First-principles data

InZr3 [P63/mmc] by PET-OMat-S (machine-learned potential) -> volume of the conventional unit cell 180.4 Å³, number of formula units Z 2
Y4Co3Cu [Pmm2] by r2SCAN -> conventional cell volume (8 atoms) 168.7 Å³